Computed values

When C16H13Br2NO in P2_1/m, no. 11 is calculated with r2SCAN+rVV10, the electron band mass is 4.40 mₑ.